Computed values

Within r2SCAN, the manganese nickel silicide MnNiSi in Pnma is found to have a compression modulus of 156 GPa.